DFT results

DFT (r2SCAN) run on LaPd2Cu3 (space group No. 65) finished: electrons per atom (filled shells, Cu 3d) = 9.7, band centre from the Fermi level (filled shells, Cu 3d) = -3.02 eV
DFT (r2SCAN) run on Nb2Mo4Zn3C3 (space group No. 15) finished: electrons per atom (filled shells, Nb 4d) = 4.2, band centre from the Fermi level (filled shells, Nb 4d) = -3.09 eV, electrons per atom (filled shells, Mo 4d) = 5.3, band centre from the Fermi level (filled shells, Mo 4d) = -3.43 eV, electrons per atom (filled shells, Zn 3d) = 9.9, band centre from the Fermi level (filled shells, Zn 3d) = -7.34 eV
DFT (r2SCAN) run on CaN (space group No. 12) finished: electrons per atom (filled shells, N 2p) = 4.3, band centre from the valence band top (filled shells, N 2p) = -2.57 eV
r2SCAN+U+rVV10 run on NaMnI4 (space group No. 12) finished: electrons per atom (filled shells, Mn 3d) = 5.3, band centre from the Fermi level (filled shells, Mn 3d) = -4.18 eV, electrons per atom (filled shells, I 5p) = 5.4, band centre from the Fermi level (filled shells, I 5p) = -1.67 eV